Computed values

Calculations on N6 Nb5 Ti1 (#155) with OFR2 yield a volume of the unit cell (hexagonal axes, Z = 3) of 380.5 Å³.

Calculations on As2 Ba1 Cd2 (#62) with PBE yield a volume of the unit cell (20 atoms) of 559.8 Å³.

Calculations on ordered Sn$_{1.5}$Ge$_{0.5}$C (#156) with PET-OMAD-S (machine-learned potential) yield a unit cell volume (12 atoms) of 234.7 Å³.

With PBE, we obtain for Bi3N5 (Imm2) a unit-cell volume (Z = 2) of 259.7 Å³.